DFT results

r2SCAN + SOC predicts that Ba₂YO₃F in P4/nmm has a r2SCAN band gap with spin-orbit coupling of 3.83 eV.
r2SCAN + SOC predicts that KLi₂BN₂ in I4/mmm has a r2SCAN band gap with spin-orbit coupling of 3.80 eV.
r2SCAN + SOC gives Ga₃AlP₄ in P4̄3m a r2SCAN band gap with spin-orbit coupling of 1.86 eV.
r2SCAN + SOC predicts that Tl₂HfBr₄Cl₂ in C2/m has a r2SCAN band gap with spin-orbit coupling of 3.43 eV.